Calculated properties

monoclinic BaAl₂O₃(TeO₃) (space group Pm) by r2SCAN → cell volume (20 atoms) 298.4 Å³
LuCuSi (space group P63mc) by r2SCAN → cell volume (6 atoms) 102.6 Å³, volume per atom 17.10 Å³
hexagonal disodium peroxide (space group P6̄2m) by r2SCAN → cell volume 144.6 Å³, number of atoms in the cell 12, volume per atom 12.05 Å³
orthorhombic Fe₅CoAl₂ (space group Pbam) by PBEsol → cell volume 184.4 Å³, number of formula units Z 2
trigonal Y₂AuCuGe₂ (space group P3m1) by PET-OMAD-S (machine-learned potential) → cell volume 115.8 Å³, number of atoms in the cell 6
tetragonal Ca₃CuN₂O (space group P4/mmm) by PBEsol → cell volume (Z = 1) 101.8 Å³
tetragonal SrCu₂Sb₂ (space group P4/nmm) by r2SCAN → cell volume 224.2 Å³, number of atoms in the cell 10
monoclinic SrSn₂O₃ (space group P2₁/c) by r²SCAN+rVV10 → cell volume (Z = 4) 474.7 Å³
tetragonal Ra₃FeO₅ (space group I422) by r2SCAN → cell volume (Z = 4) 677.5 Å³, volume per atom 18.82 Å³
Fe3Pd2CuSb3 (space group Cm) by r2SCAN → cell volume 336.2 Å³, number of formula units Z 2
V2Co3 (space group I4/mmm) by PET-OMat-S (machine-learned potential) → cell volume (10 atoms) 115.4 Å³
BeCaO2 (space group I-42d) by HSE06 → cell volume (16 atoms) 162.6 Å³, volume per atom 10.16 Å³
ScTa2Ga4 (space group I4/mmm) by HSEsol → cell volume (14 atoms) 235.0 Å³
hexagonal CsRbNaAs (space group P6₃mc) by r2SCAN → cell volume (8 atoms) 307.1 Å³
monoclinic La₂ScInO₆ (space group P2₁/c) by r2SCAN → cell volume 274.1 Å³, number of atoms in the cell 20
B2Se3 (space group P3121) by r2SCAN → cell volume (15 atoms) 330.8 Å³
rhombohedral Ba₃La₄O₉ (space group R3) by r2SCAN → cell volume (hexagonal axes) 949.6 Å³, number of formula units Z 3
CaMgSbH (space group P-6m2) by r2SCAN → cell volume 83.06 Å³, number of formula units Z 1, volume per atom 20.76 Å³
HfTaSe4 (space group C2/m) by r²SCAN+D4 → cell volume 287.0 Å³, number of atoms in the cell 12
monoclinic ordered In₀.₅Al₀.₅P₀.₅Sb₀.₁₂₅As₀.₃₇₅ (space group Cm) by PBE → cell volume 836.3 Å³, number of atoms in the cell 32
rhombohedral PrSmAl₂O₆ (space group R32) by r2SCAN → cell volume (hexagonal axes, 30 atoms) 317.4 Å³
trigonal ordered SnPtS₃.₅Se₀.₅ (space group P3m1) by LDA → cell volume 233.0 Å³, number of atoms in the cell 12
tetragonal Cs₂Mg₂₅Te₂₆ (space group P4̄m2) by r²SCAN+rVV10 → cell volume (Z = 1) 1800 Å³, volume per atom 33.97 Å³
tetragonal Sr₂Cu₃Ga₅ (space group P4̄m2) by r2SCAN → cell volume 193.5 Å³, number of formula units Z 1
orthorhombic AgCu₃ (space group Imma) by PET-OMat-S (machine-learned potential) → cell volume (Z = 4) 213.2 Å³
orthorhombic PtPdAgIn (space group Pmmm) by PBEsol → cell volume (Z = 1) 64.93 Å³, volume per atom 16.23 Å³
monoclinic ordered Bi₂S₁.₅Te₁.₅ (space group C2/m) by LDA → cell volume 593.9 Å³, number of atoms in the cell 20, volume per atom 29.70 Å³
orthorhombic LuAlLa₆O₂ (space group Pmma) by r2SCAN → cell volume 532.6 Å³, number of formula units Z 2
tetragonal Co₂PtPdSi₂ (space group P4̄m2) by PBEsol → cell volume (6 atoms) 80.84 Å³
trigonal Ga₆P₂AsSb₃ (space group P3m1) by PBEsol → cell volume 295.8 Å³, number of atoms in the cell 12, volume per atom 24.65 Å³
diamond-cubic germanium by PBEsol+SOC → cell volume 185.4 Å³, number of atoms in the cell 8, volume per atom 23.18 Å³
RuC2O2I2 (space group C2/c) by r²SCAN+rVV10 → cell volume (Z = 4) 649.9 Å³